Simulation summary

At the r2SCAN level, monoclinic Tl₂CuTaTe₄ (C2/c, No. 15) shows a clamped-ion permittivity ε∞ computed with the r2SCAN functional of 9.65.

According to r2SCAN, orthorhombic RbLi₂BO₃ (Pnma, No. 62) has a clamped-ion permittivity ε∞ computed with the r2SCAN functional of 2.54.

At the r2SCAN level, tetragonal AgZn₂InS₄ (I4̄2m, No. 121) shows a clamped-ion permittivity ε∞ computed with the r2SCAN functional of 6.00.

According to r2SCAN, orthorhombic K₂AgVS₄ (Fddd, No. 70) has a clamped-ion permittivity ε∞ computed with the r2SCAN functional of 4.40.